{"formula": "tetragonal manganous oxide", "sg": "P4_2/mmc, No. 131", "xc": "PET-OMat-S (machine-learned potential)", "remark": "not the ground state", "cell volume V (4 atoms) [Å³]": 56.14, "volume per atom [Å³]": 14.04}
{"formula": "cubic Y3MgN", "sg": "Pm-3m, No. 221", "xc": "PBE", "cell volume V [Å³]": 116.2, "number of atoms in the cell": 5, "volume per atom [Å³]": 23.25}
{"formula": "spinel magnesium indium selenide", "xc": "r2SCAN+D3(BJ)-ATM", "cell volume V [Å³]": 1438, "number of formula units Z": 8, "volume per atom [Å³]": 25.68}
{"formula": "half-Heusler TbNiSb", "xc": "PBE", "cell volume V [Å³]": 260.5, "number of formula units Z": 4, "volume per atom [Å³]": 21.71}
{"formula": "rhombohedral barium dicarbide", "sg": "R-3m, No. 166", "xc": "PBE", "cell volume V (hexagonal axes) [Å³]": 176.0, "number of atoms in the cell": 9, "volume per atom [Å³]": 19.56}
{"formula": "CaNi2Al", "sg": "P63/mmc", "xc": "r2SCAN", "cell volume V [Å³]": 144.0, "number of atoms in the cell": 8}
{"formula": "antiperovskite La3AlN", "sg": "Pm-3m, No. 221", "xc": "r2SCAN", "cell volume V [Å³]": 132.8, "number of formula units Z": 1}
{"formula": "monoclinic MgZn3Si4N8", "sg": "C2, No. 5", "xc": "PBEsol", "remark": "doubtful: it relaxed to a cell whose proportions differ from the given one's by over 8%", "cell volume V (32 atoms) [Å³]": 330.4}
{"formula": "monoclinic Rh6SnPb", "sg": "Cm, No. 8", "xc": "PBEsol", "cell volume V (48 atoms) [Å³]": 729.4, "volume per atom [Å³]": 15.20}
{"formula": "rhombohedral KInO2", "sg": "R3m, No. 160", "xc": "r2SCAN", "cell volume V (hexagonal axes) [Å³]": 175.7, "number of formula units Z": 3}
{"formula": "tetragonal Cs2PdH2", "sg": "I4/mmm, No. 139", "xc": "HSE06", "cell volume V (Z = 2) [Å³]": 278.6}
{"formula": "trigonal CaBe2CS", "sg": "P3m1, No. 156", "xc": "revPBE", "cell volume V [Å³]": 66.41, "number of formula units Z": 1, "volume per atom [Å³]": 13.28}
{"formula": "tetragonal SrAu3Ge", "sg": "P4/nmm, No. 129", "xc": "r2SCAN", "cell volume V [Å³]": 221.4, "number of formula units Z": 2, "volume per atom [Å³]": 22.14}
{"formula": "triclinic AlBrI2", "sg": "P-1, No. 2", "xc": "r2SCAN+D3(BJ)+SOC", "cell volume V (Z = 2) [Å³]": 315.6, "volume per atom [Å³]": 39.45}
{"formula": "trigonal Pb2SSe", "sg": "P3m1, No. 156", "xc": "PET-MAD-S 1.6 (machine-learned potential)", "cell volume V [Å³]": 138.0, "number of formula units Z": 1}
{"formula": "tetragonal Sc2Ni2GeTe", "sg": "P-4m2, No. 115", "xc": "r2SCAN", "cell volume V [Å³]": 105.7, "number of atoms in the cell": 6}
{"formula": "rhombohedral Zn2(BO3)Br", "sg": "R-3c, No. 167", "xc": "r2SCAN", "cell volume V (hexagonal axes, Z = 6) [Å³]": 793.8}
{"formula": "trigonal In2GaN3", "sg": "P3m1, No. 156", "xc": "PBE", "cell volume V [Å³]": 87.95, "number of atoms in the cell": 6}
{"formula": "monoclinic La4Tc3O10(OH)4", "sg": "C2, No. 5", "xc": "r2SCAN+rVV10", "cell volume V (Z = 2) [Å³]": 596.0, "volume per atom [Å³]": 11.92}
{"formula": "LiGdSi", "sg": "P-62m", "xc": "r2SCAN", "cell volume V (Z = 3) [Å³]": 186.0}
{"formula": "trigonal CaGaGeH", "sg": "P3m1, No. 156", "xc": "r2SCAN", "cell volume V (Z = 1) [Å³]": 69.98}
{"formula": "rhombohedral Ho2SiI2", "sg": "R-3m, No. 166", "xc": "r2SCAN+D4", "cell volume V (hexagonal axes) [Å³]": 482.1, "number of formula units Z": 3, "volume per atom [Å³]": 32.14}
{"formula": "TaNbN", "sg": "P3m1", "xc": "PBEsol", "cell volume V (3 atoms) [Å³]": 39.95, "volume per atom [Å³]": 13.32}
{"formula": "trigonal GeSi2", "sg": "P-3m1, No. 164", "xc": "LDA", "cell volume V [Å³]": 123.2, "number of formula units Z": 2}
{"formula": "HfTiSi2", "sg": "Pmc21", "xc": "PBE", "cell volume V (8 atoms) [Å³]": 129.2, "volume per atom [Å³]": 16.16}
{"formula": "cubic InYCu4", "sg": "F-43m, No. 216", "xc": "LDA", "cell volume V (24 atoms) [Å³]": 348.4}
{"formula": "tetragonal ZnIn2SnAs4", "sg": "I-42m, No. 121", "xc": "r2SCAN", "cell volume V (Z = 2) [Å³]": 427.9}
{"formula": "B1 potassium iodide", "xc": "PET-MAD-S 1.6 (machine-learned potential)", "cell volume V (8 atoms) [Å³]": 354.4}
{"formula": "monoclinic C18H19Br2FeN6O3S2", "sg": "Cc, No. 9", "xc": "r2SCAN+rVV10", "cell volume V (204 atoms) [Å³]": 2257}
{"formula": "tetragonal Zn4NiCuGa2", "sg": "P4/mmm, No. 123", "xc": "HSE06", "cell volume V [Å³]": 114.2, "number of formula units Z": 1, "volume per atom [Å³]": 14.27}
{"formula": "monoclinic ordered NiGe0.25Si0.75", "sg": "Pm, No. 6", "xc": "PBEsol", "cell volume V (8 atoms) [Å³]": 97.12, "volume per atom [Å³]": 12.14}
{"formula": "Na3Np3HfS8", "sg": "R-3m", "xc": "r2SCAN", "cell volume V (hexagonal axes, 45 atoms) [Å³]": 1115}